DFT results

formula & space group & case & functional & cleaving energy [J/m2] \\
\hline
orthorhombic silicon diphosphide & #55 & sheet, 2 layers & PET-MAD-S 1.6+D3(BJ) (machine-learned potential) & 0.34 \\